Simulation summary

At the HSE06 hybrid DFT level, thortveitite-type manganese pyroarsenate (remark: not the ground state) shows a conventional cell volume of 280.2 Å³ and a number of atoms in the cell of 22.
According to DFT (PBEsol), K₂InScI₆ (R3, #146) has a conventional cell volume (hexagonal axes, 30 atoms) of 1277 Å³.
At the r2SCAN meta-GGA level, Sr3Al2P4 (C2/c) shows a volume of the unit cell (36 atoms) of 897.8 Å³.
According to GAM, Nb9Cu (Cmmm) has a unit cell volume of 355.8 Å³ and a number of atoms in the cell of 20.
According to r2SCAN+D3(BJ)-ATM, RbKAuAs (P2₁/m, #11) has a volume of the unit cell (8 atoms) of 242.8 Å³.
At the DFT (PBEsol) level, TaAu (P4/nmm, #129) shows a volume of the conventional unit cell (Z = 2) of 68.90 Å³.
According to r2SCAN+rVV10, TlPrHgTe₃ (R3m, #160) has a cell volume (hexagonal axes) of 645.3 Å³ and a number of atoms in the cell of 18.
According to DFT (PBEsol), Tl₄PbTe₃ (I4/mcm, #140) has a unit-cell volume of 995.7 Å³, a number of atoms in the cell of 32 and a volume per atom of 31.12 Å³.